## NaMgBiI6 (P312)
DFT-r2SCAN results
unit cell volume (Z = 1): 359.0 Å³

## CuAgAl (P2/m)
DFT-r2SCAN results
unit cell volume: 348.5 Å³
number of formula units Z: 8

## FePt2O6 (P-31m)
DFT-r2SCAN results
unit cell volume: 95.94 Å³
number of formula units Z: 1
volume per atom: 10.66 Å³

## SnSi3 (P2/m)
DFT-PBEsol results
unit cell volume: 185.0 Å³
number of atoms in the cell: 8
volume per atom: 23.12 Å³

## Li2CdSi (P63/mmc)
DFT-r2SCAN results
unit cell volume: 142.5 Å³
number of atoms in the cell: 8

## V3Cr2Fe (P4/mmm)
DFT-r2SCAN results
unit cell volume: 75.96 Å³
number of formula units Z: 1
volume per atom: 12.66 Å³

## BaNb2O6 (Pmma)
GAM results
unit cell volume (18 atoms): 261.4 Å³
volume per atom: 14.52 Å³

## HfZrSiGeO8 (I-4m2)
PET-OMat-S (machine-learned potential) results
unit cell volume: 276.6 Å³
number of formula units Z: 2
volume per atom: 11.52 Å³

## Sr6TaSe8 (Fm-3m)
SevenNet-0 (machine-learned potential) results
unit cell volume: 1919 Å³
number of formula units Z: 4
volume per atom: 31.99 Å³

## ZnBeSi2N4 (I-4)
DFT-r2SCAN results
unit cell volume (16 atoms): 148.6 Å³
volume per atom: 9.290 Å³

## Mn4SiP (Pnma)
DFT-r2SCAN results
unit cell volume (24 atoms): 300.2 Å³
volume per atom: 12.51 Å³

## B4PN3 (Cm)
GFN1-xTB (tight binding) results
unit cell volume (Z = 2): 118.8 Å³

## MoSTe (P-3m1)
PBE+D3(BJ) results
unit cell volume (6 atoms): 123.3 Å³

## Nb4CN2 (I4/mmm)
DFT-r2SCAN results
unit cell volume (Z = 2): 170.1 Å³

## Ag3Pt5 (Amm2)
EAM (force field) results
unit cell volume: 244.9 Å³
number of atoms in the cell: 16
volume per atom: 15.30 Å³

## Pb2ZrTiO6 (R3)
DFT-r2SCAN results
unit cell volume (hexagonal axes): 405.3 Å³
number of atoms in the cell: 30
volume per atom: 13.51 Å³

## Zn3Al2O6 (R3m)
DFT-r2SCAN results
unit cell volume (hexagonal axes, Z = 3): 344.6 Å³

## WMoS4 (Cm)
r2SCAN+D3(BJ) results
unit cell volume: 214.8 Å³
number of formula units Z: 2
volume per atom: 17.90 Å³

## Sn3GeO4 (Cm)
DFT (LDA) results
unit cell volume (16 atoms): 256.2 Å³

## tetragonal LaOCl (P4/nmm)
DFT-r2SCAN results
unit cell volume (6 atoms): 117.9 Å³

## TiMoN (P4/nmm)
PET-OMat-S (machine-learned potential) results
unit cell volume: 71.85 Å³
number of atoms in the cell: 6
volume per atom: 11.97 Å³

## ZrTaNi2Si4 (P4mm)
DFT-r2SCAN results
unit cell volume: 115.2 Å³
number of atoms in the cell: 8

## Sr3H5Br (Cmcm)
DFT-r2SCAN results
unit cell volume (36 atoms): 622.8 Å³

## La3RhTe2 (I4/mmm)
TM results
unit cell volume: 375.4 Å³
number of formula units Z: 2